Calculated properties

tetragonal TaW₄ (space group I4/m) by r²SCAN -> states at the Fermi level per eV per atom of its element (Ta 5d) 0.28, states at the Fermi level per eV per atom of its element (W 5d) 0.27
cubic ScFe₄Zn (space group F4̄3m) by r²SCAN -> states at the Fermi level per eV per atom of its element (Sc 3d) 0.29, states at the Fermi level per eV per atom of its element (Fe 3d) 0.44, states at the Fermi level per eV per atom of its element (Zn 3d) 0.011
monoclinic Ta₂PdSe₂S₄ (space group C2/m) by r²SCAN+rVV10 -> states at the Fermi level per eV per atom of its element (Pd 4d) 0.028, states at the Fermi level per eV per atom of its element (Ta 5d) 0.12, states at the Fermi level per eV per atom of its element (Se 4p) 0.017, states at the Fermi level per eV per atom of its element (S 3p) 0.027
cubic CaLaZnGe (space group F4̄3m) by r²SCAN -> states at the Fermi level per eV per atom of its element (Ca 3d) 0.64, states at the Fermi level per eV per atom of its element (La 5d) 1.19, states at the Fermi level per eV per atom of its element (La 4f) 0.22, states at the Fermi level per eV per atom of its element (Zn 3d) 0.007, states at the Fermi level per eV per atom of its element (Ge 4s) 0.047, states at the Fermi level per eV per atom of its element (Ge 4p) 0.22
PtAgZn2 (space group Fm-3m) by r²SCAN -> states at the Fermi level per eV per atom of its element (Pt 5d) 0.23, states at the Fermi level per eV per atom of its element (Ag 4d) 0.046, states at the Fermi level per eV per atom of its element (Zn 3d) 0.007
orthorhombic Y₂MnC₂ (space group Pnma) by r²SCAN -> states at the Fermi level per eV per atom of its element (Y 4d) 0.29, states at the Fermi level per eV per atom of its element (Mn 3d) 0.37, states at the Fermi level per eV per atom of its element (C 2p) 0.094
orthorhombic Mn₅Ru (space group Cmmm) by r²SCAN -> states at the Fermi level per eV per atom of its element (Mn 3d) 0.40, states at the Fermi level per eV per atom of its element (Ru 4d) 0.38
triclinic Co₂Ru₂Ir₅ (space group P1̄) by r²SCAN -> states at the Fermi level per eV per atom of its element (Co 3d) 1.20, states at the Fermi level per eV per atom of its element (Ru 4d) 1.15, states at the Fermi level per eV per atom of its element (Ir 5d) 0.86